First-principles data

PBEsol+DMFT run on MnFe2Co2 (space group C2/m) finished: largest local d moment surviving at long times in the paramagnet = 0.754 μB, largest instantaneous d-shell magnetic moment = 2.129 μB, mass enhancement m*/m = 1.900
GGA-PBEsol run on Ge2S3Te, nanosheet, biaxial strain ε∥ = -0.8% finished: DOS within ~0.2 eV of EF = 0.271 states/eV per atom, mean in-plane 2D stress (positive = tensile) = -0.883 N/m
SOGGA11 run on LiAg2SbS4 (space group I-4) finished: average volume per atom = 25.7 Å³ per atom
r2SCAN meta-GGA run on Dy2Tc2O7 (space group Fd-3m), at 300 K finished: frequency at 50% cumulative lattice thermal conductivity = 51 cm-1, frequency at 90% cumulative lattice thermal conductivity = 190 cm-1